First-principles data

Within r2SCAN, RaEu₂F₈ (C2/m, monoclinic) is found to have an energy above hull of 0.0 meV/atom, a cohesive energy of 5.22 eV/atom, a density of 6.80 g/cm³ and a formation energy with spin-orbit coupling of -4.065 eV/atom.